Q: What does r2SCAN give for PtCu3 (I4/mmm)?
A: The interband imaginary permittivity ε″ at 3 eV is 10 and the interband imaginary permittivity ε″ at 5 eV is 4.5.

Q: What does r2SCAN give for Ag2ScPd2 (C2/m)?
A: The calculated E_g is 0.00 eV.

Task: estimate the PBEsol result for CsRbP2F8 (C2).
Answer: Debye temperature from elastic constants 143.8 K

Task: estimate the r2SCAN result for BaAuInAl2 (I4mm).
Answer: CIELAB lightness L* 80, CIELAB a* (+ red, − green) 2, CIE b* 4 and C* (CIELAB color) 4

Task: estimate the r2SCAN+rVV10 result for a neutral Te-site vacancy in Ca7Cd4Sb4Te5 (R-3m) (Te-rich).
Answer: formation enthalpy 4.62 eV

Task: estimate the r2SCAN + SOC result for Mn4Rh8Ga3Ge (R-3m).
Answer: magnetic anisotropy constant K 0.052 MJ/m³, magnetic anisotropy ΔE 0.018 meV per magnetic atom and spin magnetization 0.95 T

Task: estimate the r2SCAN+rVV10 result for YInSe3 (P3m1) (remark: without LO-TO splitting).
Answer: top zone-centre optical mode 249 1/cm

Q: What does r2SCAN give for ScRu2Al2 (P4/mbm)?
A: The product of resistivity and electron mean free path along the least favourable axis is 22.8 ×10⁻¹⁶ Ω m².

Q: What does r2SCAN give for Ba3SrAu (Cm)?
A: The calculated band gap with SOC is 0.00 eV.

Task: estimate the HSE06+D3 result for TiClI3 (P63mc) (at 1.5 GPa).
Answer: minimum optical phonon frequency ω_min at the Γ point (imaginary modes negative) 12.86 1/cm

Task: estimate the r2SCAN result for Au8GeSb2 (C2/m).
Answer: absolute value of eQV_zz/h at the antimony nucleus 44.4 MHz and highest-frequency Sb NQR line 12.4 MHz

Task: estimate the HSE06 + SOC result for n-type conduction in NaSi (C2/c).
Answer: largest ratio of power factor to scattering time at 300 K 20 ×10¹⁰ W/(m K² s), largest ratio of power factor to scattering time at 600 K 56 ×10¹⁰ W/(m K² s) and largest ratio of power factor to scattering time at 900 K 82 ×10¹⁰ W/(m K² s)

Task: estimate the r2SCAN result for SrCu2 (P6/mmm).
Answer: V_zz(Sr) -3.30 ×10²¹ V/m², η_Q(Sr) 0.00, absolute value of eQV_zz/h at the strontium nucleus 24.4 MHz, highest-frequency Sr NQR line 4.06 MHz, V_zz(Cu) 4.19 ×10²¹ V/m² and η_Q(Cu) 0.00

Task: estimate the r2SCAN with HSE06 band edges result for SrNb2O4 (Pbcm).
Answer: p-type limit of E_F − E_V -1.83 eV and E_C − E_F at the n-type dopability limit 0.39 eV

Q: What does r2SCAN give for Sr2CmSbO6 (P21/c)?
A: The V_zz(Sr) is -4.98 ×10²¹ V/m², the η_Q(Sr) is 0.15, the absolute value of eQV_zz/h at the strontium nucleus is 36.7 MHz, the highest-frequency Sr NQR line is 6.11 MHz, the V_zz(Sb) is 1.08 ×10²¹ V/m² and the η_Q(Sb) is 0.93.

Q: What does r2SCAN+rVV10 give for C4H12BKO12Sr (P1)?
A: The m_e* (18° from a*) is 2.4 m₀, the conduction-band effective mass at 9° to the b direction is 6.2 m₀ and the effective electron mass at 3° to the ab-plane normal is 29 m₀.

Q: What does r2SCAN with HSE06 band edges give for a Mg substitutional on Y in Cs3Y(PO4)2 (P2_1) (site 2a at 0.34 0.79 0.34) (remark: further charges may be stable)?
A: The zero-phonon line for electron capture in charge state 0 is 4.39 eV, the lattice relaxation energy for electron capture by the 0 charge state is 1.52 eV, the mean phonon energy E_ph for capture of an electron by the 0 charge state is 71 meV, the classical ΔE_b for nonradiative electron capture at charge 0 is 1.37 eV, the peak emission energy E_em for electron capture at charge 0 (if radiative) is 2.88 eV and the emission FWHM at 300 K for electron capture in charge state 0 is 0.82 eV.

Task: estimate the r2SCAN result for YHfPd6 (Fm-3m).
Answer: formation energy from the elements -0.89 eV per atom

Q: What does PET-OMat-S (machine-learned potential) give for CaFePdSi2 (I-4m2)?
A: The formation energy from the elements is -0.60 eV per atom.

Q: What does r2SCAN give for Zr2TiNi3PdAs4 (Pm) (remark: metallic, and in good metals electrons carry most of the heat)?
A: The bulk-to-shear modulus ratio is 2.34, the v_l is 5.41 km/s, the shear wave velocity is 2.82 km/s, the mean acoustic wave velocity is 3.16 km/s, the characteristic Debye temperature Θ is 371 K and the minimal lattice thermal conductivity (k_min) is 0.96 W/mK.

Task: estimate the HSE06 result for PtSn2Bi2Se2 (C2/m).
Answer: calculated E_g 0.00 eV

Q: What does r2SCAN give for SC16 GaAs (Pa-3) (+2.25% biaxial strain in the (111) plane) (remark: doubtful: differences from other cells or methods may come from unequal k-meshes, smearings or other settings)?
A: The minimum optical phonon frequency ω_min at the Γ point (imaginary modes negative) is 70.08 1/cm.

Q: What does r2SCAN give for Be3(PO4)2·2H2O (C2/c)?
A: The frequency of the strongest IR mode is 3372 1/cm, the integrated molar absorption coefficient of the strongest IR band is 2119 km/mol, the sum of IR intensities is 16138 km/mol and the highest polar longitudinal optical phonon frequency is 3685 1/cm.

Task: estimate the r2SCAN result for Cu3TaSe2S2 (Cmm2).
Answer: electron mass parallel to the a-axis 0.99 m₀, electron effective mass along the b axis 1.2 m₀ and electron effective mass along c 1.4 m₀